* LaBiFe2O6 (R32): BEEF-vdW cell volume (hexagonal axes) 363.7 Å³, number of atoms in the cell 30, volume per atom 12.12 Å³
* Na2Lu4Si8PN17 (Cm, monoclinic): DFT (r2SCAN) cell volume (64 atoms) 754.6 Å³
* Cu7Pb (Fm-3m): rSCAN cell volume (32 atoms) 423.5 Å³
* Zn4SSeTe2 (I-4): PET-MAD-S 1.6+D3(BJ) (machine-learned potential) cell volume 386.2 Å³, number of atoms in the cell 16
* Pb2H3Cl (P-3m1): DFT (PBEsol) cell volume (6 atoms) 97.28 Å³, volume per atom 16.21 Å³
* Nd2O2Se (P-3m1, trigonal): DFT (r2SCAN) cell volume (5 atoms) 97.85 Å³, volume per atom 19.57 Å³
* Hg7S2Se2Te3 (R3m, rhombohedral): PET-OMat-S (machine-learned potential) cell volume (hexagonal axes, 42 atoms) 1355 Å³
* Fe2TiAl (Fm-3m): DFT (r2SCAN) cell volume (16 atoms) 193.8 Å³, volume per atom 12.11 Å³
* CGeSi3 (Imm2, orthorhombic): DFT (PBEsol) cell volume 316.1 Å³, number of formula units Z 4
* Y2Hf2ZrTi3 (Fmm2): AM05 cell volume 703.0 Å³, number of formula units Z 4, volume per atom 21.97 Å³
* Lu2SiSe (P4/mmm, tetragonal): DFT-LDA cell volume 84.30 Å³, number of atoms in the cell 4, volume per atom 21.07 Å³
* Hf6C (P-31m): DFT (r2SCAN) cell volume 141.1 Å³, number of atoms in the cell 7, volume per atom 20.16 Å³
* Be4ZnSe5 (R3m, rhombohedral): DFT (r2SCAN) cell volume (hexagonal axes) 548.6 Å³, number of formula units Z 3
* RbInSe (Cmcm): hybrid DFT (HSE06) cell volume 408.5 Å³, number of atoms in the cell 12
* BiCuOI2 (P4/nmm, tetragonal): HSE06+D3 cell volume (Z = 2) 237.7 Å³
* ScPdB4 (Pbam, orthorhombic): DFT (r2SCAN) cell volume 233.8 Å³, number of atoms in the cell 24
* CuAlO2 (I-42d, tetragonal): vdW-DF-cx cell volume 176.7 Å³, number of formula units Z 4
* Mg3CuAl3Ge2 (P-62m, hexagonal): r2SCAN+D3(BJ) cell volume (9 atoms) 152.0 Å³
* Li3ClI2 (Imm2, orthorhombic): PET-OMAD-S (machine-learned potential) cell volume 328.0 Å³, number of atoms in the cell 12
* TaMn2 (P63/mmc): DFT (PBE) cell volume (Z = 4) 158.6 Å³, volume per atom 13.22 Å³
* YNiIn (P-62m): DFT (r2SCAN) cell volume (Z = 3) 180.1 Å³, volume per atom 20.01 Å³
* HfO2 (C2/m, monoclinic): PET-OMAD-S (machine-learned potential) cell volume (24 atoms) 342.9 Å³
* Ga2B2AsPSb2 (C2, monoclinic): DFT (PBEsol) cell volume (Z = 2) 308.8 Å³, volume per atom 19.30 Å³
* ZrRu2Si (Fm-3m, cubic): DFT (PBEsol) cell volume 231.9 Å³, number of formula units Z 4